DFT results

When BaTa4O11 (R32) is calculated with r2SCAN, the energy above hull (E_hull) is 2 meV per atom, the E_coh per atom is 7.27 eV per atom, the crystallographic density Dx is 8.17 g/cm³ and the ΔHf (incl. SOC) is -3.193 eV per atom.
When BaCaMgAsP (Cmc21) (T/K = 600) is calculated with r2SCAN+rVV10, the third- to second-order force ratio F3/F2 in percent at classical thermal displacements is 25, the four-phonon percentage of the total scattering rate of heat-carrying phonons is 10 and the coherences' conductivity κC as a percentage of total lattice thermal conductivity is 11.
We ran r2SCAN on W4Ge3 (I4/mmm) and found that its theoretical electronic band gap is 0.00 eV.
When a Li dopant on a Cd site in MgHgCd2Se4 (I-42m) (in the growth environment that most promotes this defect) is calculated with r2SCAN+rVV10 with HSE06 band edges, the formation energy with the Fermi level at midgap is 0.44 eV.
We ran r2SCAN+U on Mn2V3O8 (C2/m) and found that its bulk modulus K is 149 GPa.
When YPt3Si (P4mm) is calculated with r2SCAN, the G is 73.4 GPa, the Young's modulus E is 193 GPa, the Poisson ratio is 0.32, the crystallographic density Dx is 13.2 g/cm³, the bulk modulus of elasticity is 174 GPa and the AU is 0.13.
We ran PBEsol on a (11-20) slab of Ga3AlPSb3 (P3m1) (d_slab = 4.2 Å) and found that its surface formation energy is 0.46 J/m2.
We ran r2SCAN+rVV10 with HSE06 band edges on Pnnm CuSe2(010) on P63/mmc WSe2(0001) (remark: this method failed a lab check: a barrier's change between two metals on one substrate) and found that its φBn is 1.31 eV and its φBp is 0.109 eV.
When NaLiTe (P-62m) is calculated with PBEsol, the min. optical phonon freq. at Γ (imag. as negative) is 69.86 cm^-1, the ε∞ (isotropic average) is 5.593, the static refractive index n(0) averaged over directions is 2.365 and the Δn (ne − no) is -0.026.
When CeAcBeN3 (P21/m) is calculated with HSE06, the theoretical electronic band gap is 1.56 eV.
We ran PBEsol+DMFT at 600 K on Bi4Ti3O12 (Cc) and found that its magnetic-ion contribution to the states at the poorer edge of the DMFT gap (0 if there is no gap or a wide band sets it) is 0.00 %.
We ran r2SCAN on LiScHfO4 (Imma) and found that its shortest Hf–O bond length is 2.07 Å, its shortest Sc–O bond length is 2.11 Å and its shortest Li–O bond length is 2.12 Å.
When Sc2MgRh5B2 (P4/mbm) is calculated with r2SCAN, the Vzz(Sc) is 2.31 ×10²¹ V/m², the (Vxx − Vyy)/Vzz at the Sc site is 0.46, the absolute value of eQV_zz/h at the scandium nucleus is 12.3 MHz, the highest pure quadrupole resonance frequency of scandium is 2.58 MHz, the Vzz(Mg) is 0.18 ×10²¹ V/m² and the (Vxx − Vyy)/Vzz at the Mg site is 0.00.
When C2H6CdO6 (P21/c) is calculated with r2SCAN+rVV10, the formation energy is -1.06 eV per atom.
When LiGaSiO4 (Pna21) is calculated with r2SCAN, the Fröhlich coupling constant α for electrons is 1.85, the polaron binding energy E_pol (electron) is 152 meV, the polaron effective mass m*p (electron) is 0.69 m₀ and the average LO phonon energy is 80 meV.
When La2NiPtP2 (P-6m2) is calculated with r2SCAN, the G is 49.2 GPa, the Young's modulus E is 130 GPa, the Poisson ratio is 0.32, the crystallographic density Dx is 8.10 g/cm³, the bulk modulus of elasticity is 117 GPa and the AU is 0.07.